First-principles data

Crystal & Symmetry & Method & Remark & Total magnetic moment [μB per formula unit] \\
\hline
CaZnTeSe & R3m & r2SCAN+rVV10 & - & 0.00 \\
Mn$_5$ZnGa$_4$ & P4/mmm, #123 & r2SCAN & the magnetic order is undecided & 3.47 \\
ZrMoSb & Pnma, #62 & r2SCAN & - & 0.00 \\
Cr$_3$FeAs$_4$ & P2/m, #10 & r2SCAN & - & 6.49 \\
Bi4As3Te & Pm & r2SCAN+rVV10 & - & 0.00 \\
Hf$_2$N$_2$Te & Immm, #71 & r2SCAN & - & 0.00 \\
Cs3MoS4 & Pnma & r2SCAN+rVV10 & - & 0.00 \\
LiBaFeF$_6$ & P312, #149 & r2SCAN+U & - & 5.00 \\
Magnéli phase V$_5$O$_9$ & - & r2SCAN & - & 7.0 \\
CaVO$_3$ & P2$_1$/c, #14 & r2SCAN+U & - & 1.0 \\
Ca2FePO6 & Cmc21 & PBE+U & - & 0.00 \\
Sr$_3$MgFe$_2$O$_9$ & P-3m1, #164 & HSE06 & - & 0.00 \\
Nb$_7$S$_8$ & P-6m2, #187 & r2SCAN & - & 0.00 \\
Co$_6$ZnGaGe$_4$ & P6/mmm, #191 & PBEsol+SOC & another spin order may be lower & 0.89 \\
Sc$_3$Os$_3$Ge$_2$B & P-6, #174 & r2SCAN & - & 0.00 \\
Lu4As3Se & Cmmm & PBEsol & - & 0.00 \\
Sc3InO & Pm-3m & PBEsol & - & 0.00 \\
BaSn$_3$Te$_2$S$_2$ & Pm, #6 & r2SCAN & - & 0.00 \\
GdPdP & P6$_3$/mmc, #194 & r2SCAN & - & 7.09 \\
hexagonal Gd$_2$O$_2$S & - & HISS & other calculations of this phase find no net moment & 14.0 \\
ZnTe & F-43m & HSE06+D3 & - & 0.00 \\
alpha-LiN$_3$ & - & HSE06 & - & 0.00 \\
Nb3Bi2 & I4/mmm & r2SCAN & - & 0.00 \\
Cr2O4F & C2/c & r2SCAN & - & 0.00 \\
RhAuBi$_4$ & P4/mmm, #123 & r2SCAN+rVV10 & - & 0.00 \\
corundum-type Mg4Ta2O9 & P-3c1 & r2SCAN+rVV10 & - & 0.00 \\
BaMn$_2$As$_2$ & I4/mmm, #139 & AM05 & not the ground state & 3.93 \\
TiCd & P4/nmm, #129 & r2SCAN & - & 0.00 \\
BaLa$_{27}$As$_{26}$ & Pm-3m, #221 & r2SCAN+rVV10 & - & 0.00 \\
TaWCo$_9$Cu & R3m, #160 & HSE06 & another spin order may be lower & 11.27 \\
CaSmBi2 & R-3m & PBEsol & 4f moments left out & 0.00 \\
Fe$_2$CoAl & P4/mmm, #123 & PBEsol & another spin order may be lower & 5.46 \\